First-principles data

We ran r2SCAN on RbBe₂F₅ (space group P31m) and found that its net moment per formula unit is 0.00 μB. When LiCd₉Ti₄Cl₂₆ (space group R3) is calculated with r²SCAN+U+rVV10 (remark: the magnetic order is undecided), the total spin moment per formula unit is 4.34 μB. When CoPtNi₂ (space group F222) is calculated with r²SCAN+rVV10 (remark: another spin order may be lower), the magnetic moment is 3.92 μB per formula unit. We ran r²SCAN+rVV10 on Y₃Th₃O₄Te₁₀ (space group Amm2) and found that its total magnetic moment is 0.00 μB per formula unit. We ran optB86b-vdW on NaTiNBr (space group R3m) (remark: doubtful: the smearing may have much effect on the result; another spin order may be lower) and found that its magnetic moment is 1.01 μB/formula unit. When Ba2FeV2O8(OH) (space group P21/m) is calculated with r²SCAN+U, the magnetic moment per formula unit is 0.00 μB. We ran r2SCAN on ScPd (space group Pm3̄m) and found that its magnetic moment is 0.00 μB per formula unit. We ran r2SCAN on CsCuI₂ (space group I4̄2d) and found that its total spin moment is 0.00 μB per formula unit. We ran r²SCAN+rVV10 on Rb₇BaSbTe₃ (space group Immm) and found that its net magnetic moment is 0.00 μB per formula unit. When MnP₂O₇ (space group P1̄) is calculated with r²SCAN+U, the net moment per formula unit is 0.00 μB. We ran LDA on Ir5Co3 (space group P4/mmm) (remark: another spin order may be lower) and found that its magnetic moment is 2.90 μB per formula unit. We ran HSEsol on Li₂CdAl₂Te₅ (space group Cm) and found that its net moment per formula unit is 0.00 μB. We ran r2SCAN on Gd₃ZrO (space group Pm3̄m) and found that its magnetic moment per formula unit is 0.00 μB. When Ti₃NbVO₁₁ (space group P2₁/m) is calculated with r²SCAN+rVV10, the total spin moment per formula unit is 0.00 μB. We ran r²SCAN+rVV10 on AlNbSe₄I₄ (space group P1̄) and found that its magnetic moment is 0.00 μB per formula unit. We ran r²SCAN+rVV10 on Ca₃CdO₄ (space group I4/mmm) and found that its total magnetic moment is 0.00 μB/formula unit. We ran optB86b-vdW on MnPd (space group Pm3̄m) (remark: in its own antiferromagnetic order) and found that its magnetic moment is 0.00 μB per formula unit. We ran r²SCAN+rVV10 on Cd₂Zn₂Te₃Se (space group C2) and found that its total magnetic moment is 0.00 μB per formula unit. We ran r2SCAN on Rh18Zn11B8 (space group P4/mbm) and found that its magnetic moment is 0.00 μB/formula unit. We ran HSE06+D3 on C₁₄H₁₂N₄S₂F₂ (space group P1̄) and found that its net magnetic moment is 0.00 μB/formula unit. When CuW₂N₃ (space group P6̄m2) is calculated with r2SCAN, the magnetic moment per formula unit is 0.00 μB. When CsTiTeSe (space group Cc) is calculated with LDA (remark: another spin order may be lower), the magnetic moment is 1.00 μB per formula unit. When B-type scandia is calculated with r2SCAN, the net magnetic moment is 0.00 μB per formula unit. We ran r²SCAN+rVV10 on LiCaN (space group Pnma) and found that its magnetic moment is 0.00 μB/formula unit. When CrNO4 (space group Cmcm) is calculated with LDA (remark: another spin order may be lower), the net magnetisation per formula unit is 1.00 μB. When Sr2HgS3 (space group Fdd2) is calculated with r2SCAN, the magnetic moment is 0.00 μB/formula unit. We ran BLYP on CrCoIr2 (space group P4/mmm) (remark: doubtful; another spin order may be lower) and found that its magnetic moment per formula unit is 0.92 μB. When AgMnO₂ (space group C2/m) is calculated with HSE06 (remark: not the ground state), the total magnetic moment per formula unit is 4.0 μB. We ran PBE+D3 on SbBrF₂ (space group C2) and found that its total spin moment is 0.00 μB/formula unit. When hexagonal triuranium octaoxide is calculated with r2SCAN, the net magnetisation per formula unit is 0.00 μB. When Tb₃Si₂S₈I (space group C2/c) is calculated with r²SCAN+rVV10 (remark: 4f moments left out), the total spin moment is 0.00 μB/formula unit. When GaZr₂AsS₂ (space group P4̄m2) is calculated with r2SCAN, the total magnetic moment per formula unit is 0.00 μB.